DFT results

r²SCAN+rVV10 with HSE06 band edges predicts that a manganese-for-molybdenum substitution in MoSeS in #187 (1d site at (1/3, 2/3, 0.5), at the chemical potential limit minimizing the defect formation energy) has an E_form at the VBM (q = 0) of 1.36 eV and an E_form at the VBM (q = -1) of 2.48 eV.
r²SCAN with HSE06 band edges gives an oxygen-site vacancy in double perovskite PtMgLa2O6 (site 4e, (x, y, z) = (0.34, 0.21, 0.04), μ limit with the lowest defect E_form) (remark: further charges may be stable) an E_form at the VBM (q = +2) of 0.13 eV, an E_form at the VBM (q = +1) of 0.60 eV and an E_form at the VBM (q = 0) of 1.75 eV.
r²SCAN with HSE06 band edges gives an aluminum-for-titanium substitution in TiGe2O6 in #15 (optimal growth conditions for forming the defect) an E_form at the VBM (q = -1) of 3.34 eV.
r²SCAN with HSE06 band edges predicts that a copper-for-magnesium substitution in Mg3N2 in #206 (optimal growth conditions for forming the defect) (remark: further charges may be stable) has an E_form at the VBM (q = 0) of 2.37 eV and an E_form at the VBM (q = -1) of 4.00 eV.
r²SCAN+rVV10 with HSE06 band edges predicts that a nitrogen-for-tellurium substitution in ZnTe (optimal growth conditions for forming the defect) has an E_form at the VBM (q = 0) of 2.64 eV and an E_form at the VBM (q = -1) of 2.72 eV.
r²SCAN with HSE06 band edges predicts that a tungsten-for-niobium substitution in NbMg2N3 in #15 (optimal growth conditions for forming the defect) (remark: further charges may be stable) has an E_form at the VBM (q = +1) of -1.28 eV.
r²SCAN with HSE06 band edges predicts that a titanium-for-vanadium substitution in V2O5 in #9 (Wyckoff position 4a at (0.2, 0.27, 0.71), chemical potentials most favourable to the defect) (remark: further charges may be stable) has an E_form at the VBM (q = 0) of 2.19 eV and an E_form at the VBM (q = -1) of 3.29 eV.
r²SCAN+rVV10 with HSE06 band edges predicts that Mg on Al's site in In3AlSb4 in I-42m (in the growth that favours it most) has an E_form at the VBM (q = 0) of 0.70 eV and an E_form at the VBM (q = -1) of 0.72 eV.
r²SCAN with HSE06 band edges gives a germanium-site vacancy in BeAg2GeSe4 in #82 (optimal growth conditions for forming the defect) (remark: further charges may be stable) an E_form at the VBM (q = +2) of 1.19 eV, an E_form at the VBM (q = +1) of 1.60 eV, an E_form at the VBM (q = 0) of 2.14 eV, an E_form at the VBM (q = -1) of 3.32 eV, an E_form at the VBM (q = -2) of 4.51 eV and an E_form at the VBM (q = -3) of 5.95 eV.
r²SCAN+rVV10 with HSE06 band edges predicts that the barium self-interstitial in ZnBa2Sb2 in #72 (optimal growth conditions for forming the defect) (remark: further charges may be stable) has an E_form at the VBM (q = +2) of 1.90 eV, an E_form at the VBM (q = +1) of 2.60 eV and an E_form at the VBM (q = 0) of 3.37 eV.
r²SCAN with HSE06 band edges predicts that a fluorine-site vacancy in WZnO3F2 in #63 (optimal growth conditions for forming the defect) (remark: further charges may be stable) has an E_form at the VBM (q = +1) of -2.94 eV, an E_form at the VBM (q = 0) of 1.49 eV and an E_form at the VBM (q = -1) of 6.58 eV.
r²SCAN+rVV10 with HSE06 band edges gives a sulfur-for-fluorine substitution in SnZrF6 in #13 (4g position, fractional coordinates 0.24, 0.31, 0.42, growth environment where the defect forms most readily) (remark: further charges may be stable) an E_form at the VBM (q = 0) of 2.49 eV and an E_form at the VBM (q = -1) of 4.42 eV.
r²SCAN with HSE06 band edges gives a sulfur-for-fluorine substitution in Sr3BaF8 in #221 (optimal growth conditions for forming the defect) (remark: further charges may be stable) an E_form at the VBM (q = +3) of -5.05 eV, an E_form at the VBM (q = +2) of -2.83 eV, an E_form at the VBM (q = 0) of 3.14 eV and an E_form at the VBM (q = -1) of 7.93 eV.
r²SCAN with HSE06 band edges predicts that a beryllium-site vacancy in Sn2ZnBeAs4 in #82 (optimal growth conditions for forming the defect) has an E_form at the VBM (q = +3) of 2.49 eV, an E_form at the VBM (q = +1) of 1.52 eV, an E_form at the VBM (q = 0) of 1.65 eV, an E_form at the VBM (q = -1) of 2.07 eV and an E_form at the VBM (q = -2) of 2.27 eV.
r²SCAN+rVV10 with HSE06 band edges gives a selenium antisite on the sulfur site in Cd2SeS in #115 (optimal growth conditions for forming the defect) an E_form at the VBM (q = +2) of 0.94 eV and an E_form at the VBM (q = 0) of 0.03 eV.
r²SCAN with HSE06 band edges gives the oxygen self-interstitial in TaScO4 in #30 (optimal growth conditions for forming the defect) (remark: further charges may be stable) an E_form at the VBM (q = +1) of 1.84 eV, an E_form at the VBM (q = 0) of 2.91 eV, an E_form at the VBM (q = -1) of 5.90 eV and an E_form at the VBM (q = -2) of 8.02 eV.